Simulation summary

formula & space group & functional & remark & E_rel (reference: P6/mmm ordering, 60% unlike pairs) [meV/atom] \\
\hline
Pd3InSn2 & P63/mmc & revTPSS & doubtful: it includes the strain energy of another functional's geometry & 49.69 \\